Formula & Space group & Theory & Remark & Result \\
\hline
Tm2Ir5B2 & R-3m & PBE & - & cell volume V (hexagonal axes, 54 atoms) 807.8 Å³ \\
Cu$_{2}$SiTe$_{2}$S & Cc & r2SCAN+rVV10 & - & cell volume V (Z = 4) 537.8 Å³ \\
Ti2W4Al3C3 & C2/c & r2SCAN & - & cell volume V (Z = 4) 635.5 Å³ \\
CoSn(BO$_{3}$)$_{2}$ & R$\bar{3}$ & r2SCAN+U & - & cell volume V (hexagonal axes, Z = 3) 289.8 Å³ \\
InGa$_{3}$P$_{4}$ & R3m & r2SCAN & - & cell volume V (hexagonal axes) 518.1 Å³; number of formula units Z 3 \\
Ti3O4F4 & C2 & r2SCAN+rVV10 & - & cell volume V 249.7 Å³; number of atoms in the cell 22 \\
HfSnSe$_{4}$ & Imm2 & rev-vdW-DF2 & - & cell volume V 309.2 Å³; number of atoms in the cell 12 \\
Ca$_{4}$AlSn$_{3}$ & I4/mcm & PBEsol & - & cell volume V 859.7 Å³; number of formula units Z 4 \\
SbBP$_{2}$ & P3m1 & LDA & - & cell volume V (Z = 1) 67.63 Å³ \\
spinel MgIn2O4 & Fd-3m & PBE & - & cell volume V (Z = 8) 741.4 Å³; volume per atom 13.24 Å³ \\
(NF3)(BrF5) & P21/m & r2SCAN+D4 & - & cell volume V 302.0 Å³; number of atoms in the cell 20 \\
Cu$_{9}$Sn$_{2}$Rh & Immm & AM05 & - & cell volume V 316.0 Å³; number of formula units Z 2 \\
SrAg$_{2}$Sn$_{2}$ & P4/nmm & r2SCAN & - & cell volume V 255.1 Å³; number of atoms in the cell 10 \\
CsMnF$_{4}$ & P4/mbm & PBE & - & cell volume V (12 atoms) 215.6 Å³; volume per atom 17.97 Å³ \\
NbTaAl$_{6}$ & C2/m & r2SCAN & - & cell volume V (16 atoms) 251.2 Å³ \\
CdHg$_{5}$S$_{6}$ & P1 & r2SCAN & - & cell volume V (Z = 1) 295.1 Å³ \\
SiGe$_{3}$O$_{8}$ & P2 & rigid-ion Morse (force field) & - & cell volume V (12 atoms) 109.5 Å³ \\
Ti$_{2}$WMoSi$_{4}$ & Pm & PBE & - & cell volume V 116.9 Å³; number of formula units Z 1 \\
Sn2SiTe6 & P1 & r2SCAN+rVV10 & - & cell volume V 1734 Å³; number of formula units Z 6 \\
La$_{9}$Mn$_{2}$Sn$_{3}$ & P$\bar{3}$m1 & PET-OMat-S (machine-learned potential) & - & cell volume V (Z = 1) 426.4 Å³ \\
hafnium monochloride (HfCl) & R$\bar{3}$m & r2SCAN+rVV10 & - & cell volume V (hexagonal axes, Z = 6) 260.2 Å³ \\
Rb$_{6}$FeGe$_{2}$O$_{8}$ & P$\bar{1}$ & PBE+U & - & cell volume V (Z = 1) 363.0 Å³; volume per atom 21.35 Å³ \\
LaFeGa$_{5}$ & P4/mmm & PET-OMat-S (machine-learned potential) & not the ground state & cell volume V (Z = 1) 133.6 Å³ \\
Pd$_{11}$Ag$_{24}$Te & Cm & r2SCAN & - & cell volume V (Z = 2) 1202 Å³ \\